Simulation summary

compound & symmetry & method & result \\
\hline
La2Cu3Zn2 & C2/m & r2SCAN & absolute value of the nuclear quadrupole coupling constant of zinc 16.4 MHz; position of the highest-frequency peak in the zinc NQR spectrum 4.61 MHz \\
CmPSe$_4$ & P-1 & r2SCAN+rVV10 & m*$_e$ (∥ layers) 0.64 m0; conduction-band density-of-states effective mass 1.4 m0; electron effective density of states (Nc) at 300 K 4e+19 cm⁻³; ΔE to next CB (same spin) 0.35 eV; hole effective mass m$_h$* 1.8 m0; intralayer hole effective mass 1.8 m0 \\